DFT results

According to r2SCAN, rhombohedral yttrium tin sulfide Y2SnS (R-3m) (remark: metallic, and in good metals electrons carry most of the heat) has a bulk over shear modulus of 2.54, a longitudinal sound speed of 4.36 km/s, a transverse sound speed of 2.21 km/s, a mean sound speed of 2.48 km/s, a Debye temperature of 251 K and a minimum lattice thermal conductivity of 0.56 W/(m K).

According to r2SCAN, orthorhombic barium palladium hafnium selenide BaPdHfSe3 (Cmcm) has a band centre from the valence band top (filled shells, Se 4p) of -3.97 eV.

At the r2SCAN+rVV10 with HSE06 band edges level, Al vacancy in CuCdAlTe3 (Cm) shows a transition level above valence band (-2/-3) of 1.02 eV and a transition level below conduction band (-2/-3) of 0.49 eV.

At the r2SCAN level, LaCoGa2 (Cmcm) shows a bulk modulus of 80 GPa.

At the r2SCAN+rVV10 level, hexagonal potassium lead phosphide KPbP (P63mc) shows an electron effective mass of 0.18 electron masses.

According to PBEsol, cubic Ta-Re-Zn compound Ta2ReZn (331) (Fm-3m) has a work function of 4.40 eV.

According to r2SCAN+rVV10, RbUI6 (R-3) has a shear modulus of 5 GPa and a Young's modulus of 12 GPa.

At the r2SCAN and r2SCAN+rVV10 level, tetragonal erbium silver telluride ErAgTe2 (P-421m) shows a largest Pockels coefficient of 1.17 pm/V, a largest n3r of 35.5 pm/V and a largest n3r over the permittivity along the field of 1.97 pm/V.

According to r2SCAN, tetragonal calcium iron phosphide CaFe2P2 (I4/mmm) has a field gradient Vzz (P) of 1.54 ×10²¹ V/m² and a field gradient's asymmetry (P) of 0.82.

At the HSE06 level, orthorhombic palladium silicide Pd2Si (Pnma) shows a theoretical band gap of 0.00 eV. When Pd2Si (P-62m) is measured, the band gap is 0 eV (a metal, no gap).

At the r2SCAN level, YAgZnIn (F-43m) shows an elastic constant (C11) of 107 GPa, an elastic constant (C12) of 66.7 GPa and an elastic constant (C44) of 42.5 GPa.

At the r2SCAN+U shifted to the HSE06 gap level, triclinic chromium vanadium oxide CrVO3 (P1) shows a refractive index at 589 nm (at 37° from b) of 2.43, a refractive index at 589 nm (at 44° from a) of 2.49 and a refractive index at 589 nm (at 44° from c) of 2.54.

According to r2SCAN, LiAsF6 (R-3) has a mean phonon frequency (Li) of 305 cm-1, a mean phonon frequency (As) of 354 cm-1 and a mean phonon frequency (F) of 356 cm-1.

At the r2SCAN+rVV10 level, amorphous (ZrO2)0.5(PbO)0.25(TiO2)0.25 (remark: a learned potential made the glass) shows a Cahill-Pohl minimum thermal conductivity at 300 K of 0.82 W/(m K), a Cahill-Pohl minimum thermal conductivity at high temperature of 0.90 W/(m K), a longitudinal speed of sound of 4.59 km/s and a transverse speed of sound of 2.40 km/s.

At the r2SCAN+rVV10 level, monoclinic V2CrTe2Se4 (Pc) shows a sizes of spin moments (with spin-orbit coupling, Cr) of 2.85 μB and a sizes of spin moments (with spin-orbit coupling, V) of 0.73 μB.

At the r2SCAN+rVV10 level, I-42m Ag2BaGeS4(001) on Fm-3m PbS(100) shows a work of separation of 0.399 J/m², a shortest distance across of 2.80 Å and an interface dipole of 0.373 eV.